| Compound | Symmetry | Case | Theory | Change in volume [%] |
|---|---|---|---|---|
| C3H6N2S | P2_1/c, monoclinic | at p = 0.5 GPa | r2SCAN+D3(BJ) | -3.374 |